rVV10 gives Cu2CrBr6 [R-3] a conventional cell volume (hexagonal axes) of 663.8 Å³ and a number of atoms in the cell of 27.
DFT-r2SCAN predicts that YCu₆O₈Cl [No. 225] has a cell volume V of 772.5 Å³ and a number of formula units Z of 4.
DFT-PBE predicts that CdHg₄STe₄ [No. 44] has a unit-cell volume of 686.6 Å³, a number of formula units Z of 2 and a volume per atom of 34.33 Å³.
PET-OMat-S (machine-learned potential) predicts that Cs₂SnBr₂I₄ [No. 44] has a unit-cell volume (Z = 2) of 834.3 Å³ and a volume per atom of 46.35 Å³.
DFT-r2SCAN predicts that Ta₂TeS₂ [No. 11] has a conventional cell volume (10 atoms) of 208.1 Å³ and a volume per atom of 20.81 Å³.
DFT-r2SCAN predicts that Pd3Au2Bi [P-3m1] has a cell volume of 105.0 Å³ and a number of formula units Z of 1.
SevenNet-0+D3(BJ) (machine-learned potential) gives W₂SeS₂Te [No. 1] a volume of the unit cell of 239.5 Å³ and a number of formula units Z of 2.
DFT-r2SCAN predicts that α-Cr₅Al₈ has a unit-cell volume (hexagonal axes, 78 atoms) of 1163 Å³.